Computed values

orthorhombic K2BeS2 [Ibam] | AFQMC on cohesion (with the RPA's size correction) | cohesive energy by AFQMC 3.62 eV per atom | share of the cohesive energy that comes from correlation 31 %
monoclinic SrZnH4 [P2_1/m] | AFQMC on cohesion (with the RPA's size correction) | cohesive energy by AFQMC 2.41 eV per atom | share of the cohesive energy that comes from correlation 30 %